Computed values

| Compound | Space group | Case | Method | Result |
|---|---|---|---|---|
| AlZn2Ti5 | I4/mmm, #139 | - | r2SCAN | mean atomic volume 16 Å³/atom |
| In2GaAlSb3As | P1 | -2% biaxial strain in the (001) plane | PET-MAD-S 1.6 (machine-learned potential) | softest optical mode frequency at q = 0 (negative if unstable) 49.27 cm⁻¹ |
| V2PdNiO8 | P-3m1, #164 | - | r2SCAN+U | abs(C_Q) for V 2.86 MHz; highest-frequency V NQR line 0.614 MHz |
| Al2MgSe2S2 | R-3m, #166 | - | evGW0 | theoretical band gap 4.3 eV |
| Co3La8 | R-3, #148 | - | r2SCAN | DOS(E_F) 0.91 per eV per atom |
| Ag3Ti2 | I4/mmm, #139 | - | PBEsol+SOC | net spin moment 0.3 Bohr magnetons per atom |
| PbSnBa2O6 | C2/m, #12 | - | vdW-DF-cx | theoretical band gap 0.5 eV |
| KCsTeO3 | P-3m1, #164 | - | r2SCAN | electron effective mass 1.60 mₑ |
| YMg30CrO32 | P4/mmm | - | r2SCAN+U | site-resolved magnetic moment (Cr) 3.82 μ_B |
| MoIn2Ra3O9 | P-3m1, #164 | - | r2SCAN | n(In 5s) per atom summed over filled states 0.5; occupied In 5s band centre relative to the VBM -5.38 eV; n(In 5p) per atom summed over filled states 0.8; occupied In 5p band centre relative to the VBM -3.63 eV; n(Mo 4d) per atom summed over filled states 3.4; occupied Mo 4d band centre relative to the VBM -4.55 eV |
| Li4Fe3SbP4O16 | P1, #1 | - | r2SCAN+U | n(P 3p) per atom summed over filled states 1.1; occupied P 3p band centre relative to the VBM -6.96 eV; n(O 2p) per atom summed over filled states 5.1; occupied O 2p band centre relative to the VBM -4.71 eV |
| MgCu2Te2 (11-20) | R-3m, #166 | - | r2SCAN+rVV10 | surface energy γ 0.4 J/m^2 |